Simulation summary

NiTaO(PO4)2 (Pnma) by r2SCAN+U => minimum P–O interatomic distance 1.52 Å, minimum Ta–O interatomic distance 1.82 Å, minimum Ni–O interatomic distance 1.99 Å
Y$_8$PTe$_4$S$_3$ (R$\bar{3}$m) by r2SCAN+rVV10 => minimum Y–P interatomic distance 2.74 Å, minimum Y–S interatomic distance 2.75 Å, minimum Y–Te interatomic distance 3.11 Å
Al$_5$NiY (P4/mmm) by r²SCAN => minimum Ni–Al interatomic distance 2.47 Å, smallest aluminum–aluminum separation d$_{min}$ 2.61 Å, minimum Y–Al interatomic distance 2.97 Å
NbO(PO4) (Pna21) by r²SCAN => minimum P–O interatomic distance 1.52 Å, minimum Nb–O interatomic distance 1.89 Å
V$_2$RuTe$_6$ (C2/c) by r2SCAN+rVV10 => minimum Ru–Te interatomic distance 2.65 Å, minimum V–Te interatomic distance 2.65 Å
V$_2$BaK$_4$S$_8$ (Ibam) by r2SCAN+rVV10 => minimum V–S interatomic distance 2.13 Å, minimum Ba–S interatomic distance 3.17 Å, minimum K–S interatomic distance 3.17 Å
Ti$_2$MnS$_6$ (P$\bar{3}$m1) by r2SCAN+rVV10 => minimum Mn–S interatomic distance 2.35 Å, minimum Ti–S interatomic distance 2.42 Å
Zn$_4$Ru$_2$La$_3$ (C2/m) by r²SCAN => smallest zinc–zinc separation d$_{min}$ 2.49 Å, minimum Ru–Zn interatomic distance 2.54 Å, minimum La–Ru interatomic distance 2.96 Å
InZnCo$_2$ (Pmmm) by r²SCAN => minimum Co–Zn interatomic distance 2.58 Å, minimum Co–In interatomic distance 2.73 Å
ThAgLi$_2$Cl$_8$ (P$\bar{1}$) by r2SCAN+rVV10 => minimum Ag–Cl interatomic distance 2.48 Å, minimum Li–Cl interatomic distance 2.49 Å, minimum Th–Cl interatomic distance 2.66 Å
Pd$_2$Ca$_2$Si (Fdd2) by r²SCAN => minimum Pd–Si interatomic distance 2.43 Å, minimum Ca–Pd interatomic distance 3.00 Å
Ru$_5$Ti$_4$Zr (P4/mmm) by r²SCAN => minimum Ti–Ru interatomic distance 2.66 Å, minimum Zr–Ru interatomic distance 2.78 Å
AlNi$_4$Ca$_2$P$_3$ (P$\bar{4}$m2) by r²SCAN => minimum Ni–P interatomic distance 2.27 Å, minimum Ni–Al interatomic distance 2.35 Å, minimum Ca–P interatomic distance 2.95 Å
AgC$_2$O$_2$ (P2$_1$/c) by r2SCAN+rVV10 => minimum C–O interatomic distance 1.25 Å, minimum Ag–O interatomic distance 2.34 Å
InPd$_7$As$_2$Te$_2$ (I4/mmm) by r²SCAN => minimum Pd–As interatomic distance 2.43 Å, minimum Pd–Te interatomic distance 2.70 Å, minimum Pd–In interatomic distance 2.80 Å
CuRh$_3$Sc$_4$ (P4/mmm) by r²SCAN => minimum Sc–Rh interatomic distance 2.78 Å, minimum Sc–Cu interatomic distance 2.81 Å